[r²SCAN+rVV10] Re(0001)/B-ended TiB₂(0001) (aluminium diboride type): interface separation energy = 5.34 J m⁻², adhesion work (no more than twice the surface energy of the metal) = 5.34 J m⁻², contact angle (CA) = 48 °, equilibrium interfacial distance d_0 = 1.92 Å
[r²SCAN+rVV10] ZrMo₂(110) [Fd3̄m] on Au₂O₃(010) [Fdd2] (remark: this method failed a lab check: work of separation): work of separation per unit area = 7.95 J m⁻²
[r²SCAN+rVV10] F-43m YPtSb(110) on P-4m2 InGaSb2(100) [zincblende (110)]: work of separation per unit area = 1.63 J m⁻², shortest distance across the interface = 2.77 Å
[r²SCAN+rVV10] AlInAs₂(100) [P4̄m2] [zincblende (110)] on MgSiAs₂(101) [I4̄2d]: work of separation per unit area = 0.95 J m⁻², shortest distance across the interface = 2.38 Å, interface dipole (ID) = 0.09 eV
[r²SCAN+rVV10] TmTl(110) [Pm3̄m] on WTe₂(001) [Pmn2₁]: work of separation per unit area = 0.93 J m⁻², shortest distance across the interface = 3.03 Å, contact potential difference Φ(TmTl) − Φ(WTe₂) = -0.67 eV
[r²SCAN+rVV10] NaHF₂(011̄2) [R3̄m] on InSe(0001) [P6₃/mmc]: work of separation per unit area = 0.197 J m⁻², shortest distance across the interface = 3.14 Å, interface dipole (ID) = -0.175 eV
[r²SCAN+rVV10] Ge(110) [Fd3̄m] on FeSe₂(101) [Pnnm]: work of separation per unit area = 1.34 J m⁻², shortest distance across the interface = 2.39 Å
[r²SCAN+rVV10] Al(111) [Fm3̄m] on BaCu₂Se₂(001) [Pnma] (remark: this method failed a lab check: work of separation): work of separation per unit area = 1.56 J m⁻²
[r²SCAN+rVV10] Sr₃Ti₂O₇(001) [I4/mmm] on Zn₂SnO₄(001) [Imma] [spinel (100)]: work of separation per unit area = 1.43 J m⁻², shortest distance across the interface = 1.94 Å, interface dipole (ID) = -2.12 eV
[r²SCAN+rVV10] CuAu₃(100) [Pm3̄m] on BaSnO₃(100) [Pm3̄m] (remark: this method failed a lab check: work of separation): work of separation per unit area = 1.61 J m⁻²
[r²SCAN+rVV10] Hf(101̄0) [P6₃/mmc] on LiOH(001) [P4/nmm] (remark: this method failed a lab check: work of separation): work of separation per unit area = 1.58 J m⁻²
[r²SCAN+rVV10] P42/mnm MoO2(001) on I-4 BAsO4(100) (remark: this method failed a lab check: work of separation): work of separation per unit area = 2.01 J m⁻²
[r²SCAN+rVV10] MoTe₂(001) [P2₁/m] on WSi₂(101) [I4/mmm]: work of separation per unit area = 0.64 J m⁻², shortest distance across the interface = 2.57 Å, contact potential difference Φ(MoTe₂) − Φ(WSi₂) = -0.45 eV
[r²SCAN+rVV10] Fe₂B(001) [I4/mcm] on Cu(100) [Fm3̄m]: work of separation per unit area = 4.24 J m⁻², shortest distance across the interface = 2.21 Å, contact potential difference Φ(Fe₂B) − Φ(Cu) = 0.883 eV
[r²SCAN+rVV10] Li(110) [Im3̄m] on CaNb₂O₄(010) [Pbcm] (remark: this method failed a lab check: work of separation): work of separation per unit area = 1.21 J m⁻²
[r²SCAN+rVV10] ScAl₃N₄(010) [Cm] [wurtzite (11-20)] on BaSnO₃(110) [Pm3̄m]: work of separation per unit area = 1.90 J m⁻², shortest distance across the interface = 1.77 Å, interface dipole (ID) = -0.0322 eV
[r²SCAN+rVV10] Fd-3m LiGa(100) on Pnnm FeAs2(101) (remark: this method failed a lab check: work of separation): work of separation per unit area = 2.09 J m⁻²
[r²SCAN+rVV10] SrCl₂(110) [Fm3̄m] on ZnCN₂(110) [I4̄2d]: work of separation per unit area = 0.630 J m⁻², shortest distance across the interface = 2.33 Å, interface dipole (ID) = -1.43 eV
[r²SCAN+rVV10] Co(0001) [P6₃/mmc] on BN(0001) [P6₃/mmc] (remark: this method failed a lab check: work of separation): work of separation per unit area = 1.13 J m⁻²
[r²SCAN+rVV10] MnSe₂ bilayer (remark: this method failed a lab check: work of separation): separation energy per unit area = 0.304 J m⁻²
[r²SCAN+rVV10] WC(101̄0) [P6̄m2] on Sb₂Se₃(100) [Pnma] (remark: this method failed a lab check: work of separation): work of separation per unit area = 0.82 J m⁻²
[r²SCAN+rVV10] Ru₂Si(001) [Pnma] on Sr₂Nb₅O₉(001) [P4/mmm]: work of separation per unit area = 1.95 J m⁻², shortest distance across the interface = 2.19 Å, contact potential difference Φ(Ru₂Si) − Φ(Sr₂Nb₅O₉) = 1.72 eV
[r²SCAN+rVV10] Mo₃Ge(110) [Pm3̄n] on WC(112̄0) [P6̄m2]: work of separation per unit area = 5.45 J m⁻², shortest distance across the interface = 1.95 Å, contact potential difference Φ(Mo₃Ge) − Φ(WC) = -0.825 eV
[r²SCAN+rVV10] Ti₂AlC(0001) [P6₃/mmc] on YAg(111) [Pm3̄m]: work of separation per unit area = 3.00 J m⁻², shortest distance across the interface = 2.80 Å, contact potential difference Φ(Ti₂AlC) − Φ(YAg) = 1.33 eV